DFT results

orthorhombic Ba4Y2Cu5FeO14 (space group Cmmm, #65); r2SCAN+U; Fe 3d orbital occupancy per atom 6.0; iron 3d band centre (filled states only, Fermi level at zero) -3.65 eV; O 2p orbital occupancy per atom 5.2; oxygen 2p band centre (filled states only, Fermi level at zero) -2.36 eV
trigonal BaSrZn2O2Te2 (space group P3m1, #156); r2SCAN; Ba 5p orbital occupancy per atom 5.9; mean energy of the filled barium 5p states measured from the valence band edge -11.92 eV; Zn 3d orbital occupancy per atom 10; mean energy of the filled zinc 3d states measured from the valence band edge -6.38 eV; O 2p orbital occupancy per atom 5.4; mean energy of the filled oxygen 2p states measured from the valence band edge -2.15 eV
orthorhombic MgMn5Rh6 (space group Immm, #71); r2SCAN; Mn 3d orbital occupancy per atom 5.5; manganese 3d band centre (filled states only, Fermi level at zero) -2.78 eV; Rh 4d orbital occupancy per atom 8.5; rhodium 4d band centre (filled states only, Fermi level at zero) -2.51 eV
LaSb2 (space group P21/c); r2SCAN+rVV10; Sb 5p orbital occupancy per atom 3.4; antimony 5p band centre (filled states only, Fermi level at zero) -2.59 eV
monoclinic In2Sn3S7 (space group P21/m, #11); r2SCAN; S 3p orbital occupancy per atom 4.6; mean energy of the filled sulfur 3p states measured from the valence band edge -2.91 eV
TmLuCu2O2Se2 (space group P4mm); r2SCAN; Cu 3d orbital occupancy per atom 9.8; mean energy of the filled copper 3d states measured from the valence band edge -2.12 eV; O 2p orbital occupancy per atom 4.9; mean energy of the filled oxygen 2p states measured from the valence band edge -4.39 eV; Se 4p orbital occupancy per atom 4.9; mean energy of the filled selenium 4p states measured from the valence band edge -3.67 eV
tetragonal BaIrPdGe2 (space group I-4m2, #119); r2SCAN; Ba 5p orbital occupancy per atom 6.0; barium 5p band centre (filled states only, Fermi level at zero) -14.18 eV; Ir 5d orbital occupancy per atom 8.1; iridium 5d band centre (filled states only, Fermi level at zero) -3.22 eV; Pd 4d orbital occupancy per atom 9.2; palladium 4d band centre (filled states only, Fermi level at zero) -4.10 eV
monoclinic Zr3Sn4Sb2 (space group C2, #5); r2SCAN; Sb 5s orbital occupancy per atom 1.6; antimony 5s band centre (filled states only, Fermi level at zero) -9.80 eV; Sb 5p orbital occupancy per atom 3.3; antimony 5p band centre (filled states only, Fermi level at zero) -3.68 eV
orthorhombic La2AlSi3 (space group Imm2, #44); r2SCAN; Si 3p orbital occupancy per atom 2.8; silicon 3p band centre (filled states only, Fermi level at zero) -3.53 eV
trigonal RaMgPH (space group P3m1, #156); r2SCAN; P 3p orbital occupancy per atom 5.0; mean energy of the filled phosphorus 3p states measured from the valence band edge -0.86 eV; H 1s orbital occupancy per atom 1.7; mean energy of the filled hydrogen 1s states measured from the valence band edge -2.69 eV
hexagonal La5Sn3P (space group P63/mcm, #193); r2SCAN; La 5d orbital occupancy per atom 1.9; lanthanum 5d band centre (filled states only, Fermi level at zero) -1.86 eV; La 4f orbital occupancy per atom 0.1; lanthanum 4f band centre (filled states only, Fermi level at zero) -1.21 eV; Sn 5s orbital occupancy per atom 1.4; tin 5s band centre (filled states only, Fermi level at zero) -6.70 eV
C17H17NO (space group P21); r2SCAN+rVV10; N 2p orbital occupancy per atom 3.6; mean energy of the filled nitrogen 2p states measured from the valence band edge -5.06 eV
hexagonal ScTiSnN (space group P63mc, #186); r2SCAN; Sc 3d orbital occupancy per atom 1.8; scandium 3d band centre (filled states only, Fermi level at zero) -2.89 eV; Ti 3d orbital occupancy per atom 2.7; titanium 3d band centre (filled states only, Fermi level at zero) -2.58 eV; Sn 5s orbital occupancy per atom 1.5; tin 5s band centre (filled states only, Fermi level at zero) -7.85 eV
orthorhombic Sr2ZnBiSb (space group Cmc21, #36); r2SCAN+rVV10; Zn 3d orbital occupancy per atom 10; mean energy of the filled zinc 3d states measured from the valence band edge -7.31 eV; Bi 6s orbital occupancy per atom 1.8; mean energy of the filled bismuth 6s states measured from the valence band edge -10.59 eV; Bi 6p orbital occupancy per atom 4.8; mean energy of the filled bismuth 6p states measured from the valence band edge -1.74 eV
CePt2Ge2 (space group P4/nmm); r2SCAN; Ge 4s orbital occupancy per atom 1.4; germanium 4s band centre (filled states only, Fermi level at zero) -9.33 eV; Ge 4p orbital occupancy per atom 2.8; germanium 4p band centre (filled states only, Fermi level at zero) -3.88 eV
monoclinic IBrCl5 (space group C2, #5); r2SCAN+rVV10; I 5p orbital occupancy per atom 3.6; Br 4p orbital occupancy per atom 4.9; mean energy of the filled bromine 4p states measured from the valence band edge -1.87 eV; Cl 3p orbital occupancy per atom 5.3; mean energy of the filled chlorine 3p states measured from the valence band edge -2.39 eV
tetragonal Ag6AuBi (space group P4/mmm, #123); r2SCAN; Ag 4d orbital occupancy per atom 9.9; silver 4d band centre (filled states only, Fermi level at zero) -4.76 eV; Au 5d orbital occupancy per atom 9.8; gold 5d band centre (filled states only, Fermi level at zero) -4.28 eV; Bi 6s orbital occupancy per atom 1.9; bismuth 6s band centre (filled states only, Fermi level at zero) -11.13 eV
orthorhombic YAg4Ga2 (space group Cmmm, #65); r2SCAN; Ga 4p orbital occupancy per atom 2.6; gallium 4p band centre (filled states only, Fermi level at zero) -2.84 eV
rhombohedral In6SbO12 (space group R-3, #148); r2SCAN; Sb 5p orbital occupancy per atom 1.1; antimony 5p band centre (filled states only, Fermi level at zero) -4.13 eV; O 2p orbital occupancy per atom 4.9; oxygen 2p band centre (filled states only, Fermi level at zero) -2.03 eV
rhombohedral Li6CoBr6Cl2 (space group R-3m, #166); r2SCAN+U; Co 3d orbital occupancy per atom 7.3; mean energy of the filled cobalt 3d states measured from the valence band edge -3.28 eV; Br 4p orbital occupancy per atom 5.7; mean energy of the filled bromine 4p states measured from the valence band edge -1.80 eV; Cl 3p orbital occupancy per atom 5.8; mean energy of the filled chlorine 3p states measured from the valence band edge -1.94 eV
orthorhombic ScMgPt2Ga4 (space group Amm2, #38); r2SCAN; Sc 3d orbital occupancy per atom 1.8; scandium 3d band centre (filled states only, Fermi level at zero) -2.32 eV; Pt 5d orbital occupancy per atom 9.0; platinum 5d band centre (filled states only, Fermi level at zero) -4.04 eV; Ga 4s orbital occupancy per atom 1.2; gallium 4s band centre (filled states only, Fermi level at zero) -6.95 eV
La3Rh9B2As (space group P-3m1); r2SCAN; B 2p orbital occupancy per atom 2.3; boron 2p band centre (filled states only, Fermi level at zero) -4.37 eV; As 4s orbital occupancy per atom 1.4; arsenic 4s band centre (filled states only, Fermi level at zero) -12.80 eV; As 4p orbital occupancy per atom 3.4; arsenic 4p band centre (filled states only, Fermi level at zero) -4.99 eV
hexagonal Hf3Ta2Ge3 (space group P63/mcm, #193); r2SCAN; Hf 5d orbital occupancy per atom 3.1; hafnium 5d band centre (filled states only, Fermi level at zero) -2.56 eV; Ta 5d orbital occupancy per atom 4.1; tantalum 5d band centre (filled states only, Fermi level at zero) -2.67 eV; Ge 4s orbital occupancy per atom 1.2; germanium 4s band centre (filled states only, Fermi level at zero) -9.84 eV
monoclinic HfZr2Ni3PdAs4 (space group Pm, #6); r2SCAN; Hf 5d orbital occupancy per atom 3.2; hafnium 5d band centre (filled states only, Fermi level at zero) -3.28 eV; Zr 4d orbital occupancy per atom 3.1; zirconium 4d band centre (filled states only, Fermi level at zero) -3.08 eV; Ni 3d orbital occupancy per atom 8.9; nickel 3d band centre (filled states only, Fermi level at zero) -2.23 eV